PBEsol, with HSE06's band energies run on InCu2BS4 (I-4, tetragonal) finished: electron mobility weighted by the density-of-states effective mass to the power 3/2 = 55 cm² V⁻¹ s⁻¹, electron mobility μ_n parallel to c (tetragonal, trigonal or hexagonal symmetry) = 410 cm² V⁻¹ s⁻¹